{"compound": "CsRbNaF3", "space_group": "P21/m", "method": "DFT (r2SCAN)", "energy above hull [meV/atom]": 32, "cohesive energy [eV/atom]": 3.72, "density [g/cm³]": 4.08}
{"compound": "Rb4AsH", "space_group": "C2/c, #15", "method": "r²SCAN+rVV10", "energy above hull [meV/atom]": 56, "cohesive energy [eV/atom]": 1.77, "density [g/cm³]": 2.78}
{"compound": "BiO2", "space_group": "P42/mnm", "method": "DFT (r2SCAN)", "nearest neighbours (Bi–O) [Å]": 2.22}
{"compound": "Ni7Sr9O21", "space_group": "R-3c, #167", "method": "r²SCAN+U", "energy above hull [meV/atom]": 3, "density [g/cm³]": 5.49}
{"compound": "P-4m2 AlInP2(100) [zincblende (110)] on I-42d CuInS2(110)", "method": "r²SCAN+rVV10", "remark": "not checked against measurements", "valence offset (film less substrate) [eV]": -0.26, "conduction offset (film less substrate) [eV]": 1.19}
{"compound": "RuLiK2F6", "space_group": "I4/mmm, #139", "method": "DFT (r2SCAN)", "electron density of states mass [m_e]": 34, "effective density of conduction states at 300 K [per cm³]": 4.9e+21, "distance to the next conduction band of its spin [eV]": 1.51, "hole mass [m_e]": 8.7, "hole density of states mass [m_e]": 9.2, "effective density of valence states at 300 K [per cm³]": 7e+20}
{"compound": "AlGa3Ag", "space_group": "Pmma, #51", "method": "DFT (r2SCAN)", "permittivity at 633 nm (ε1)": -29, "permittivity at 633 nm (ε2)": 31}
{"compound": "AlCo2Ge2", "space_group": "P-3m1, #164", "method": "BLYP", "density of states within about 0.2 eV of the Fermi level [states/eV per atom]": 0.388}